When Au4Ga3 (I-43d) is calculated with r²SCAN, the cell volume is 499.2 Å³ and the number of formula units Z is 4.
We ran r²SCAN on monoclinic Au₃MgSr₃ (C2/m, monoclinic) and found that its conventional cell volume (28 atoms) is 796.3 Å³.
We ran PET-OMat-S (machine-learned potential) on hexagonal PbFe (P6/mmm, hexagonal) and found that its unit cell volume is 121.2 Å³ and its number of formula units Z is 3.
When MgMn2O3 (Immm) is calculated with MACE-MPA-0 (machine-learned potential) (remark: not the ground state), the unit cell volume is 133.7 Å³ and the number of atoms in the cell is 12.